Calculated properties

- CsSe₂Sm (space group R3̄m): r2SCAN+rVV10 nearest neighbours (Sm–Se) 2.94 Å, nearest neighbours (Cs–Se) 3.58 Å
- ordered Hf₀.₅Zr₀.₅O₂ (space group I4₁md): r2SCAN bulk over shear modulus 2.89, longitudinal sound speed 5.87 km/s, transverse sound speed 2.86 km/s, mean sound speed 3.21 km/s, Debye temperature 427 K, minimum lattice thermal conductivity 1.3 W/(m K)
- C₁₆H₁₂NiO₁₂ (space group P1̄), (011) slab, O termination above H and CH: r2SCAN+rVV10 moment within spheres of topmost atoms (Ni) 1.68 μB
- K2BiAlTe4 (space group I-42m): r2SCAN+rVV10 field gradient Vzz (Te) -30.7 ×10²¹ V/m², field gradient's asymmetry (Te) 0.53
- Au₃Ge₄La₂Rh (space group P4̄m2): r2SCAN field gradient Vzz (La) 3.11 ×10²¹ V/m², field gradient's asymmetry (La) 0.63, quadrupole coupling size (La) 15.5 MHz, highest NQR line (La) 3.18 MHz, field gradient Vzz (Rh) -2.22 ×10²¹ V/m², field gradient's asymmetry (Rh) 0.00
- Fr₂Np₃O₁₄Te₂ (space group P1̄): r2SCAN+U electrons per atom (filled shells, Np 6d) 1.6, band centre from the valence band top (filled shells, Np 6d) -3.40 eV, electrons per atom (filled shells, Np 5f) 3.6, band centre from the valence band top (filled shells, Np 5f) -1.50 eV, electrons per atom (filled shells, Te 5s) 1.3, band centre from the valence band top (filled shells, Te 5s) -8.23 eV
- C₂HfLu (space group R3̄m): r2SCAN net moment 0.00 μB per atom
- Nb₂S₁₁Tl₄ (space group P1̄): rev-vdW-DF2 energy of formation -0.60 eV per atom
- 4H-barium manganese trioxide (space group P6₃/mmc), 600 K: r2SCAN+U cubic forces at classical thermal displacements percent of harmonic 21, four phonon percent of heat carrying phonons scattering 10, tunnelling percent of conductivity 15
- CoHfNiPt (space group Pmmm): r2SCAN absorption of a small sphere in water (400 to 700 nm) 7.8 μm²/μm³, absorption of a small sphere in water (700 to 1350 nm) 2.5 μm²/μm³
- Ce₄N₂Se₃ (space group C2/c), 600 K: r2SCAN frequency below which heat is carried (50%) 42 cm-1, frequency below which heat is carried (90%) 119 cm-1
- AgCu₄Pd₄ (space group P1̄): r2SCAN resistivity times mean free path along worst axis 14.3 ×10⁻¹⁶ Ω m²
- Fe₅Ni₄ (space group I4/mmm): r2SCAN energy of formation -0.05 eV per atom
- Cl₂Li₅N (space group R3̄m): r2SCAN highest phonon frequency 712 cm-1, highest longitudinal phonon frequency at gamma 712 cm-1, mean phonon frequency 308 cm-1, Debye temperature of the mean phonon frequency 592 K, widest phonon gap 0 cm-1, zero point energy 57.4 meV/atom
- CrNO₉RbU (space group P2₁/c): r2SCAN shear modulus 8.5 GPa, Young's modulus 22.5 GPa, Poisson ratio 0.32, density 3.98 g/cm³, hydrostatic bulk modulus 19.9 GPa, universal anisotropy index 2.1
- Au₃Ba₄Sn (space group Pmm2): r2SCAN width of hyperbolic range 0.00 eV, mean interband ε2 from 800 to 2500 nm 24